Values from experiment

As measured, Al70Cu15Ru15 (icosahedral quasicrystal, Mackay-type) is found to have a Sommerfeld coefficient of 0.2 ×10⁻⁴ k_B/K per atom.
As measured, Ag42In42Yb16 (icosahedral quasicrystal (Tsai-type)) is found to have a Sommerfeld coefficient of 1.53 ×10⁻⁴ k_B/K per atom.
As measured, (Mo0.6Ru0.4)80P20 (amorphous, metallic glass) is found to have a Sommerfeld coefficient of 4.9 ×10⁻⁴ k_B/K per atom.
Zn50Mg42Y8 (icosahedral quasicrystal (Bergman-type)) was studied experimentally, and its Sommerfeld coefficient equals 0.76 ×10⁻⁴ k_B/K per atom.